DFT results

HSE06 with spin-orbit coupling where it matters, averaged at 300 K predicts that HgBeTe2 (Pna21) (carriers: both) has an average hole effective mass (HSE06) of 0.43 m0.